First-principles data

At the r2SCAN+rVV10 level, C$_8$H$_2$Cl$_2$N$_2$O$_2$ (Pnma, #62) shows a Bader volume averaged over C sites of 9.0 Å³, a Bader volume averaged over H sites of 1.5 Å³, a Bader volume averaged over O sites of 16.7 Å³, a Bader volume averaged over N sites of 21.6 Å³ and a Bader volume averaged over Cl sites of 27.9 Å³.